First-principles data

- Ag5Ga (C2/m): r2SCAN meta-GGA mean atoms-in-molecules (AIM) basin volume for Ag 17.3 Å3, mean atoms-in-molecules (AIM) basin volume for Ga 15.7 Å3
- infinite-layer LaNiO₂: r2SCAN+U mean atoms-in-molecules (AIM) basin volume for La 17.6 Å3, mean atoms-in-molecules (AIM) basin volume for Ni 12.5 Å3, mean atoms-in-molecules (AIM) basin volume for O 11.4 Å3
- Ca₂GeNSr (P4/mmm): r2SCAN meta-GGA mean atoms-in-molecules (AIM) basin volume for Sr 19.5 Å3, mean atoms-in-molecules (AIM) basin volume for Ca 15.1 Å3, mean atoms-in-molecules (AIM) basin volume for Ge 49.5 Å3, mean atoms-in-molecules (AIM) basin volume for N 20.0 Å3
- InTi₃ (I4/mmm): r2SCAN meta-GGA mean atoms-in-molecules (AIM) basin volume for Ti 15.4 Å3, mean atoms-in-molecules (AIM) basin volume for In 26.8 Å3
- Tl2PaBr4Cl2 (C2/m): r2SCAN+rVV10 mean atoms-in-molecules (AIM) basin volume for Tl 33.0 Å3, mean atoms-in-molecules (AIM) basin volume for Pa 19.9 Å3, mean atoms-in-molecules (AIM) basin volume for Br 36.3 Å3, mean atoms-in-molecules (AIM) basin volume for Cl 31.6 Å3
- Pt4AuZn10 (R-3m): r2SCAN meta-GGA mean atoms-in-molecules (AIM) basin volume for Pt 23.9 Å3, mean atoms-in-molecules (AIM) basin volume for Au 24.6 Å3, mean atoms-in-molecules (AIM) basin volume for Zn 14.0 Å3
- BeS₂Zn (Pmn2₁): r2SCAN meta-GGA mean atoms-in-molecules (AIM) basin volume for Zn 12.6 Å3, mean atoms-in-molecules (AIM) basin volume for Be 2.1 Å3, mean atoms-in-molecules (AIM) basin volume for S 26.3 Å3
- C₂Hf₈O (C2/m): r2SCAN meta-GGA mean atoms-in-molecules (AIM) basin volume for Hf 18.9 Å3, mean atoms-in-molecules (AIM) basin volume for C 14.3 Å3, mean atoms-in-molecules (AIM) basin volume for O 10.1 Å3
- RbZn4(BO3)3 (P2/c): r2SCAN meta-GGA mean atoms-in-molecules (AIM) basin volume for Rb 26.5 Å3, mean atoms-in-molecules (AIM) basin volume for Zn 10.7 Å3, mean atoms-in-molecules (AIM) basin volume for B 1.6 Å3, mean atoms-in-molecules (AIM) basin volume for O 15.9 Å3
- Sr₂NiCmO₆ (Fm-3m): r2SCAN+U mean atoms-in-molecules (AIM) basin volume for Sr 16.6 Å3, mean atoms-in-molecules (AIM) basin volume for Ni 7.5 Å3, ⟨V_Bader⟩(Cm) 13.2 Å3, mean atoms-in-molecules (AIM) basin volume for O 12.9 Å3
- C19H16FN3O (P-1): r2SCAN+rVV10 mean atoms-in-molecules (AIM) basin volume for C 10.2 Å3, mean atoms-in-molecules (AIM) basin volume for H 6.3 Å3, mean atoms-in-molecules (AIM) basin volume for O 18.0 Å3, mean atoms-in-molecules (AIM) basin volume for N 12.6 Å3, mean atoms-in-molecules (AIM) basin volume for F 14.8 Å3
- Ge₅Ti₄W₂ (Ibam): r2SCAN meta-GGA mean atoms-in-molecules (AIM) basin volume for Ti 11.0 Å3, mean atoms-in-molecules (AIM) basin volume for W 16.6 Å3, mean atoms-in-molecules (AIM) basin volume for Ge 19.1 Å3